{"formula": "Cs1 Cu1 Hf1 Se3", "sg": "Pnma, #62", "xc": "r2SCAN+rVV10", "magnetic moment per formula unit [μB]": 0.00}
{"formula": "Ga1 I5 Sn2", "sg": "I4/mcm, #140", "xc": "r2SCAN+rVV10", "magnetic moment [μB per formula unit]": 0.00}